{"formula": "CsCuO2", "sg": "Cmcm", "xc": "r²SCAN+rVV10", "net magnetic moment [μB per atom]": 0.00}
{"formula": "ThI2F2", "sg": "R-3m", "xc": "r²SCAN+rVV10", "net magnetic moment [μB per atom]": 0.00}
{"formula": "Al8Cu4Nb", "sg": "I4/mmm", "xc": "r2SCAN meta-GGA", "net magnetic moment [μB per atom]": 0.00}
{"formula": "CoBaTeO6", "sg": "P312", "xc": "r²SCAN+U", "net magnetic moment [μB per atom]": 0.00}
{"formula": "Ag2RbPO4", "sg": "I-42m", "xc": "r2SCAN meta-GGA", "net magnetic moment [μB per atom]": 0.00}
{"formula": "WRb2NF5", "sg": "Cm", "xc": "r2SCAN meta-GGA", "net magnetic moment [μB per atom]": 0.00}
{"formula": "LaSrI4", "sg": "C2/c", "xc": "r²SCAN+rVV10", "net magnetic moment [μB per atom]": 0.00}
{"formula": "BiSbCl4", "sg": "P1", "xc": "r²SCAN+rVV10", "net magnetic moment [μB per atom]": 0.00}